Calculated properties

PET-MAD-S 1.6 (machine-learned potential) gives In$_{2}$AlP$_{2}$Bi in P$\bar{3}$m1, #164 a volume per atom of 22.3 Å³/atom.